Compound  Space group  Case  Theory  Result
tetragonal SrAu2Se2  I41/amd, #141  at 300 kelvin  r2SCAN+rVV10  median phonon group velocity (heat-carrying modes, minimum-κ direction) 0.67 km s⁻¹; median phonon lifetime (heat-carrying modes, minimum-κ direction) 4.8 ps
orthorhombic BAlN2  Pca21, #29  -1.5% equibiaxial strain in (001)  HSE06@PBE  theoretical band-gap energy 6.08 eV